Within r2SCAN + SOC, elpasolite Rb₂NaFeF₆ is found to have a magneto-crystalline anisotropy energy density K_MCA of -0.035 MJ/m³.
YScV₂O₈ (I-4) (biaxially strained by -0.75% in the (001) plane) was studied in DFT (r2SCAN) (remark: without LO-TO splitting), where its highest optical phonon frequency at Γ equals 848 cm^-1.
SrPdAuSi₂ (I-4m2) was studied in DFT (r2SCAN), where its formation enthalpy equals -0.64 eV per atom.
TlHgI (P4/nmm) was studied in r2SCAN+rVV10, where its nearest-neighbour bond length d(Tl–I) equals 3.33 Å and its closest Hg–Hg contact distance equals 3.40 Å.
ScTiN₂ (R-3m) was studied in DFT (r2SCAN), where its K0 equals 254 GPa.
Within DFT (r2SCAN), Y2Pt2In (P4/mbm) is found to have a ħω_ph at 50% of cumulative ρ(77 K) of 8.4 meV.
UHf₂O₆ (C2/m) was studied in PBEsol+U, where its total magnetic moment per atom equals 0.22 Bohr magnetons per atom.
η-Hf₃N₂ was studied in DFT (r2SCAN), where its total DOS at the Fermi energy calculated with SOC equals 0.25 per eV per atom and its cohesive energy including spin-orbit coupling equals 7.14 eV per atom.
Within r2SCAN with HSE06 band edges, a N_P center in Ba₃Si₄P₆ (P2₁/m) (Wyckoff position 4f (0.29, 0.0, 0.18), growth conditions most favorable for the defect) is found to have an energy of defect formation with the Fermi level at the gap centre of 1.23 eV.
Within DFT (r2SCAN), Ca₅Cu₂Ga (I4/mcm) is found to have a ħω_ph at 50% of cumulative ρ(77 K) of 9.9 meV.
Within WC, Al₄P₂AsSb (Pmm2) (at 2 gigapascals) is found to have a calculated direct band gap of 0.581 eV.
Within r2SCAN+rVV10, Rb3La3NpS8 (R-3m) is found to have a magnitude of CQ(La) of 40.5 MHz and a highest zero-field quadrupole resonance frequency of the La nuclei of 8.63 MHz.